{"formula": "trigonal BaMgZn2Al2", "sg": "P-3m1", "xc": "PBEsol+D3(BJ)", "volume of the conventional unit cell (Z = 1) [Å³]": 127.9}